| Formula | Symmetry | Theory | Result |
|---|---|---|---|
| SrCaMgAsP | Cmc21 | r2SCAN+rVV10 | closest Mg–P contact distance 2.55 Å; closest Mg–As contact distance 2.72 Å; closest Ca–P contact distance 2.86 Å; closest Sr–P contact distance 3.08 Å |
| PdNpI6 | C2/m | r2SCAN+rVV10 | closest Pd–I contact distance 2.66 Å; closest Np–I contact distance 2.92 Å |
| cubic DyH2 | - | r2SCAN | closest Dy–H contact distance 2.24 Å |
| ScZrAuIn | P4mm | r2SCAN | closest Sc–Au contact distance 2.90 Å; closest Zr–Au contact distance 2.99 Å; closest Zr–In contact distance 3.13 Å |
| Ti2Fe3Ge2 | R3m | r2SCAN | closest Fe–Ge contact distance 2.41 Å; closest Ti–Fe contact distance 2.41 Å |
| RaMnN2 | Cmce | r2SCAN | closest Mn–N contact distance 1.80 Å; closest Ra–N contact distance 2.89 Å |
| TlSc3N2 | P63/mmc | r2SCAN | closest Sc–N contact distance 2.19 Å; closest Tl–Sc contact distance 3.14 Å |
| CsAgTcF6 | P-31c | r2SCAN | closest Tc–F contact distance 1.95 Å; closest Ag–F contact distance 2.47 Å; closest Cs–F contact distance 3.00 Å |
| SrYTe2 | R-3m | r2SCAN+rVV10 | closest Y–Te contact distance 3.11 Å; closest Sr–Te contact distance 3.26 Å |
| RbTl4Cl5 | Immm | r2SCAN+rVV10 | closest Tl–Cl contact distance 3.17 Å; closest Rb–Cl contact distance 3.20 Å |
| Ge2SiO6 | Ibam | r2SCAN | closest Si–O contact distance 1.63 Å; closest Ge–O contact distance 1.73 Å |
| Rh12Ir3Pt | P4/mmm | r2SCAN | closest Rh–Ir contact distance 2.67 Å; minimum Rh–Rh interatomic distance 2.68 Å; closest Rh–Pt contact distance 2.70 Å |